Computed values

crystal & space group & experiment & functional & result \\
\hline
K$_4$Y$_3$NpSe$_8$ & R$\bar{3}$m, no. 166 & - & r2SCAN+rVV10 & largest on-site spin moment (sphere-integrated) 3.73 μ_B \\
Cs$_3$NaAg$_2$F$_9$ & P$\bar{3}$m1, no. 164 & - & r2SCAN meta-GGA & largest on-site spin moment (sphere-integrated) 0.61 μ_B \\
Sc$_2$CoGeSi & C2/m, no. 12 & - & r2SCAN meta-GGA & largest on-site spin moment (sphere-integrated) 0.74 μ_B \\
Na4CeY3Se8 & R-3m & - & r2SCAN+rVV10 & largest on-site spin moment (sphere-integrated) 1.01 μ_B \\
SrCrN2 & P21/c & - & r2SCAN meta-GGA & largest on-site spin moment (sphere-integrated) 1.14 μ_B; energy of the lowest competing magnetic order relative to the lowest altermagnetic order -186 meV per magnetic atom \\
Ga-1212 (Sr$_2$YCu$_2$GaO$_7$) & - & - & r2SCAN meta-GGA & largest on-site spin moment (sphere-integrated) 0.50 μ_B; average spin splitting within 1 eV below the valence band maximum 0.003 eV; mean spin-splitting energy over the first 1 eV of the unoccupied bands 0.001 eV; energy of the lowest competing magnetic order relative to the lowest altermagnetic order 0.0 meV per magnetic atom \\
CaCuO$_2$ & Cmmm, no. 65 & CaCuO2 (P4/mmm): ordered moment = 0.51 μB (for Cu) & r2SCAN+U & largest on-site spin moment (sphere-integrated) 0.59 μ_B \\
KIrCl$_6$ & C2/c, no. 15 & - & r2SCAN+rVV10 & largest on-site spin moment (sphere-integrated) 0.85 μ_B; energy of the lowest competing magnetic order relative to the lowest altermagnetic order -24 meV per magnetic atom \\
Cr3NiPt12 & P4/mmm & - & r2SCAN meta-GGA & largest on-site spin moment (sphere-integrated) 3.25 μ_B \\
AgMgF$_4$ & P2$_1$/c, no. 14 & - & r2SCAN meta-GGA & largest on-site spin moment (sphere-integrated) 0.57 μ_B; energy of the lowest competing magnetic order relative to the lowest altermagnetic order -1.6 meV per magnetic atom \\
AuCrS2 & R3m, No. 160 & - & r2SCAN meta-GGA & largest on-site spin moment (sphere-integrated) 2.74 μ_B \\
NbCoRuZn & F$\bar{4}$3m, no. 216 & - & r2SCAN meta-GGA & largest on-site spin moment (sphere-integrated) 0.95 μ_B \\
V$_3$Rh$_3$Pd$_2$ & Pmmm, no. 47 & - & r2SCAN meta-GGA & largest on-site spin moment (sphere-integrated) 1.59 μ_B \\
LiBaPuO$_5$ & C2/c, no. 15 & - & r2SCAN+U & largest on-site spin moment (sphere-integrated) 1.15 μ_B; average spin splitting within 1 eV below the valence band maximum 0.027 eV; mean spin-splitting energy over the first 1 eV of the unoccupied bands 0.012 eV; energy of the lowest competing magnetic order relative to the lowest altermagnetic order -0.1 meV per magnetic atom \\
Cs$_2$CaPaS$_4$ & P2/m, no. 10 & - & r2SCAN+rVV10 & largest on-site spin moment (sphere-integrated) 0.92 μ_B \\
VCrGaN & P$\bar{3}$m1, no. 164 & - & r2SCAN meta-GGA & largest on-site spin moment (sphere-integrated) 2.27 μ_B \\
LaVSb3 & Pbcm & - & r2SCAN+rVV10 & largest on-site spin moment (sphere-integrated) 2.05 μ_B; average spin splitting within 1 eV below the valence band maximum 0.051 eV; mean spin-splitting energy over the first 1 eV of the unoccupied bands 0.085 eV; maximum current spin polarization 8 % \\
FeGe$_2$O$_4$ & Imma, no. 74 & - & r2SCAN+U & largest on-site spin moment (sphere-integrated) 3.36 μ_B \\
BaNiScS$_3$ & Cmcm, no. 63 & - & r2SCAN meta-GGA & largest on-site spin moment (sphere-integrated) 0.84 μ_B \\
RbVBr$_3$ & P6$_3$/mmc, no. 194 & ordered moment = 1.53 μB (for V, neutron diffraction) & r2SCAN+U+rVV10 & largest on-site spin moment (sphere-integrated) 2.53 μ_B; energy of the lowest competing magnetic order relative to the lowest altermagnetic order -0.9 meV per magnetic atom \\
Li$_2$PaTi$_2$S$_6$ & C2/m, no. 12 & - & r2SCAN meta-GGA & largest on-site spin moment (sphere-integrated) 0.90 μ_B \\
MgCoIn$_4$ & Pmma, no. 51 & - & r2SCAN meta-GGA & largest on-site spin moment (sphere-integrated) 0.34 μ_B \\
CrGeNbO6 & P42nm & - & r2SCAN+U & largest on-site spin moment (sphere-integrated) 2.41 μ_B; average spin splitting within 1 eV below the valence band maximum 0.030 eV; mean spin-splitting energy over the first 1 eV of the unoccupied bands 0.072 eV \\
ZrMn$_3$Zn$_9$ & C2/m, no. 12 & - & r2SCAN meta-GGA & largest on-site spin moment (sphere-integrated) 3.62 μ_B \\
Mn4GeC2As & P-6m2 & - & r2SCAN meta-GGA & largest on-site spin moment (sphere-integrated) 2.25 μ_B; average spin splitting within 1 eV below the valence band maximum 0.023 eV; mean spin-splitting energy over the first 1 eV of the unoccupied bands 0.021 eV; maximum current spin polarization 0.0 %; energy of the lowest competing magnetic order relative to the lowest altermagnetic order 4.0 meV per magnetic atom \\
RbGdHgTe3 & Cmcm & - & r2SCAN+rVV10 & largest on-site spin moment (sphere-integrated) 7.02 μ_B; energy of the lowest competing magnetic order relative to the lowest altermagnetic order -0.8 meV per magnetic atom \\
VCoAs & Pnma, no. 62 & - & r2SCAN meta-GGA & largest on-site spin moment (sphere-integrated) 1.70 μ_B; energy of the lowest competing magnetic order relative to the lowest altermagnetic order -79 meV per magnetic atom \\
Li2VO(SO4)2 & I4cm & - & r2SCAN+U & largest on-site spin moment (sphere-integrated) 0.72 μ_B; average spin splitting within 1 eV below the valence band maximum 0.000 eV; mean spin-splitting energy over the first 1 eV of the unoccupied bands 0.00 eV \\
KPbCo$_2$Br$_8$ & R$\bar{3}$, no. 148 & - & r2SCAN+U+rVV10 & largest on-site spin moment (sphere-integrated) 2.58 μ_B \\
CoCO3 & Pnma & - & r2SCAN+U & largest on-site spin moment (sphere-integrated) 2.62 μ_B; average spin splitting within 1 eV below the valence band maximum 0.027 eV; mean spin-splitting energy over the first 1 eV of the unoccupied bands 0.011 eV; energy of the lowest competing magnetic order relative to the lowest altermagnetic order 1.7 meV per magnetic atom \\
BaYb$_2$Si$_3$O$_{10}$ & P2$_1$/m, no. 11 & - & r2SCAN meta-GGA & largest on-site spin moment (sphere-integrated) 0.94 μ_B; energy of the lowest competing magnetic order relative to the lowest altermagnetic order -1.4 meV per magnetic atom \\
Mg$_2$VPd$_9$ & P4/mmm, no. 123 & - & r2SCAN meta-GGA & largest on-site spin moment (sphere-integrated) 1.58 μ_B \\